Calculated properties

[HSE06 with spin-orbit coupling] half-Heusler LiMgSb: calculated energy band gap = 1.44 eV
[HSE06 hybrid DFT] monoclinic Cs2Ag2ThS4 (C2/m, No. 12): calculated energy band gap = 2.40 eV